First-principles data

Task: estimate the r2SCAN result for Co₂V₄N in Fd-3m, no. 227.
Answer: per-atom electron population of the occupied V(3d) states 3.9, occupied V 3d band center relative to the Fermi level -2.27 eV, per-atom electron population of the occupied Co(3d) states 7.8, occupied Co 3d band center relative to the Fermi level -2.55 eV, per-atom electron population of the occupied N(2p) states 4.1 and occupied N 2p band center relative to the Fermi level -6.14 eV

Q: What does r2SCAN give for ZnMn₂Ge in P4/mmm, no. 123?
A: The per-atom electron population of the occupied Mn(3d) states is 5.8, the occupied Mn 3d band center relative to the Fermi level is -2.64 eV, the per-atom electron population of the occupied Zn(3d) states is 9.9, the occupied Zn 3d band center relative to the Fermi level is -7.70 eV, the per-atom electron population of the occupied Ge(4s) states is 1.6 and the occupied Ge 4s band center relative to the Fermi level is -9.44 eV.

Q: What does r2SCAN give for Ga₃Mg₂Sc in P4/mmm, no. 123?
A: The per-atom electron population of the occupied Sc(3d) states is 1.9, the occupied Sc 3d band center relative to the Fermi level is -1.92 eV, the per-atom electron population of the occupied Ga(4s) states is 1.4, the occupied Ga 4s band center relative to the Fermi level is -6.31 eV, the per-atom electron population of the occupied Ga(4p) states is 2.7 and the occupied Ga 4p band center relative to the Fermi level is -2.99 eV.

Q: What does r2SCAN give for AgSe₂ in Pa-3, no. 205?
A: The per-atom electron population of the occupied Ag(4d) states is 9.7, the occupied Ag 4d band center relative to the Fermi level is -4.17 eV, the per-atom electron population of the occupied Se(4p) states is 4.4 and the occupied Se 4p band center relative to the Fermi level is -3.44 eV.